monoclinic Sr$_4$AgAuO$_4$F$_2$ in C2/m was studied in r2SCAN meta-GGA, where its volume of the unit cell equals 460.3 Å³ and its number of atoms in the cell equals 24.

orthorhombic VOTe in Cmmm was studied in DFT (PBE), where its unit cell volume equals 201.3 Å³, its number of atoms in the cell equals 12 and its volume per atom equals 16.77 Å³.

Within r2SCAN-L, Heusler Ni$_2$HfAl is found to have a unit cell volume (16 atoms) of 222.7 Å³.

Within r2SCAN meta-GGA, Hf3Bi in Cmcm is found to have a unit cell volume of 367.7 Å³ and a number of atoms in the cell of 16.

monoclinic MnCo$_2$Se$_6$ in C2/m was studied in rVV10, where its unit cell volume (Z = 2) equals 350.7 Å³.

Within PET-MAD-S 1.6 (machine-learned potential), Fr2ZnF5 in P4/mmm is found to have a volume of the unit cell (8 atoms) of 163.8 Å³.

BaB4N4Te in P21/m was studied in r2SCAN+rVV10, where its cell volume V equals 302.6 Å³ and its number of atoms in the cell equals 20.

Within MACE-MPA-0 (machine-learned potential), φ-AgIn2 in I4/mcm is found to have a volume of the conventional unit cell of 279.5 Å³ and a number of formula units Z of 4.

Within r2SCAN meta-GGA, monoclinic Li$_5$Ti$_3$Ge$_2$O$_5$(BO$_3$)$_5$ in P2$_1$/m is found to have a volume of the conventional unit cell (70 atoms) of 660.1 Å³ and a volume per atom of 9.430 Å³.

Within DFT (PBEsol), orthorhombic TaVB$_4$ in Pmma is found to have a cell volume V of 101.0 Å³, a number of formula units Z of 2 and a volume per atom of 8.418 Å³.

Hf2Zr3Rh in R-3m was studied in DFT (PBEsol), where its unit cell volume (hexagonal axes) equals 371.5 Å³, its number of atoms in the cell equals 18 and its volume per atom equals 20.64 Å³.

Within WC, wurtzite zinc telluride is found to have a conventional cell volume of 112.0 Å³ and a number of formula units Z of 2.